Calculations on the neutral Sr vacancy in rhombohedral Ru2SrO8 (R-3) (Sr-rich) with DFT-r2SCAN yield a formation energy of 7.90 eV.
With DFT-r2SCAN, we obtain for La4Mg3In (R-3m) (remark: metallic, and in good metals electrons carry most of the heat) a K/G of 1.76, a longitudinal elastic wave velocity (v_l) of 3.63 km s⁻¹, a sound velocity v_T (shear mode) of 2.07 km s⁻¹, a mean sound speed of 2.30 km s⁻¹, a Debye temperature θ_D of 217 K and a κ_L,min of 0.44 W m⁻¹ K⁻¹.
Calculations on Zn2P4O12·8H2O (P-1) with DFT-HSE06 yield a computed bandgap of 6.96 eV.
With DFT-r2SCAN, we obtain for LaRu2IrB2 (Cmmm) a highest zero-field quadrupole resonance frequency of the B nuclei of 0.076 MHz.
With DFT-r2SCAN, we obtain for orthorhombic Fe5Ti6 (Immm) a Fermi-level DOS projected onto Ti 3d orbitals (per eV per Ti atom) of 0.33 and a Fermi-level DOS projected onto Fe 3d orbitals (per eV per Fe atom) of 0.25.
Calculations on the neutral Sb vacancy in orthorhombic InSbS3 (Pnma) (Sb-rich) with r2SCAN+rVV10 yield an energy of formation with atoms fixed at their unrelaxed positions of 4.49 eV and a total moment difference (final − initial) of 1 μ_B.
Calculations on Mn2Co3Ga (Cmmm) with PET-OMat-S (machine-learned potential) yield a modulus of rigidity (Hill average) of 89.40 GPa, an E_Hill of 233.2 GPa, an isotropic Poisson ratio (VRH) of 0.304, a longitudinal wave velocity of the polycrystalline aggregate of 6.111 km s⁻¹, a transverse acoustic velocity v_T in polycrystalline form of 3.241 km s⁻¹ and an elastic Debye temperature θ_D of 476.5 K.
With HSE06 with spin–orbit coupling, we obtain for holes in monoclinic PdNi3TiZr2As4 (Pm) a maximum power factor per unit relaxation time (PF/τ) at room temperature of 1.9 ×10¹⁰ W/(m K² s), a maximum power factor per unit relaxation time (PF/τ) at 600 K of 3.5 ×10¹⁰ W/(m K² s) and a maximum power factor per unit relaxation time (PF/τ) at 900 K of 3.1 ×10¹⁰ W/(m K² s).
Calculations on trigonal ZrS2O6 (P-3m1) (lattice parameters set to ZrSe2O6 values) with rev-vdW-DF2 yield a bulk modulus B of 24 GPa.
With r2SCAN+rVV10, we obtain for a self-trapped hole in δ-gallium(II) selenide (remark: no self-trapped carrier was found) a trapping energy E_trap of 0.00 eV.
Calculations on rhombohedral Ga12NbMg6 (R-3) with DFT-r2SCAN yield an unscreened plasma energy of the conduction electrons of 4.23 eV, a minimum Drude plasma frequency over polarization directions of 4.04 eV, a position of the lowest plasmon resonance of 13.94 eV, a plasmonic figure of merit −ε′/ε″ at 633 nm of 0.79, a solar absorptance of an opaque sample of 22 % and a T_vis of a 10 nm film of 11 %.
Calculations on ZnFeO(AsO4) (P212121) with r2SCAN+U yield an average net Bader charge per Zn atom of 1.38 e, an average net Bader charge per Fe atom of 1.96 e, an average net Bader charge per As atom of 2.84 e and an average net Bader charge per O atom of -1.23 e.
With r2SCAN+rVV10 with HSE06 band edges, we obtain for a LaH2(111) contact on LiF(100) (remark: this method failed a lab check: a barrier's change between two metals on one substrate) an E_c − E_F at the interface of 4.61 eV and an E_F − E_v at the interface of 7.24 eV.
Calculations on tetragonal MnLaSbO (P4/nmm) with DFT-r2SCAN yield a second-order elastic constant C11 of 132 GPa, a second-order elastic constant C12 of 39.2 GPa, a second-order elastic constant C13 of 43.5 GPa, a second-order elastic constant C33 of 81.4 GPa, a second-order elastic constant C44 of 34.5 GPa and a second-order elastic constant C66 of 46.0 GPa.
Calculations on cubic GaAgPtMg (F-43m) with r2SCAN+SOC yield a DOS within ~0.2 eV of E_F of 0.289 states/eV per atom and a Fermi velocity averaged over the Fermi surface of 10.95 10⁵ m/s.
With r2SCAN+rVV10, we obtain for glassy GeSbSe (atomic ratio Ge:Sb:Se = 15:54:31) (remark: a learned potential made the glass) a mass density of 5.59 g cm⁻³.